DFT results

| Formula | Space group | Method | Result |
|---|---|---|---|
| RhY3 | Pnma, no. 62 | r²SCAN | hull distance 0.0 meV/atom; cohesive energy 4.97 eV per atom; DOS at EF 0.91 per eV per atom; bare linear specific-heat coefficient γb 8.60 mJ/(mol K²); crystallographic density Dx 5.63 g cm⁻³ |
| La3Ir3Ga2 | Cmcm | r²SCAN | hull distance 56 meV/atom; cohesive energy 5.65 eV per atom; DOS at EF 0.49 per eV per atom; bare linear specific-heat coefficient γb 9.20 mJ/(mol K²); crystallographic density Dx 10.55 g cm⁻³; DFT+SOC formation energy -0.777 eV per atom |